DFT results

Boltzmann equation in r²SCAN+U gives MoAlO3 (P21/m) (remark: without scattering by spins) a κ_lat anisotropy ratio (max/min) at 300 K from BTE calculations using r2SCAN with a Hubbard U correction of 2.67, a r2SCAN+U BTE phonon thermal conductivity κ_ph in the direction of poorest heat conduction at 300 K of 16.61 W/mK and an average lattice thermal conductivity at 300 K from the Boltzmann transport equation with r2SCAN+U of 29.20 W/mK.

Boltzmann equation in r²SCAN+U predicts that melilite-type V2CoK2O7 (remark: without scattering by spins) has a κ_lat anisotropy ratio (max/min) at 300 K from BTE calculations using r2SCAN with a Hubbard U correction of 2.12, a r2SCAN+U BTE phonon thermal conductivity κ_ph in the direction of poorest heat conduction at 300 K of 0.60 W/mK, an average lattice thermal conductivity at 300 K from the Boltzmann transport equation with r2SCAN+U of 1.05 W/mK and an average lattice thermal conductivity at 300 K for a grain size of 20 nm (r2SCAN+U) of 0.786 W/mK.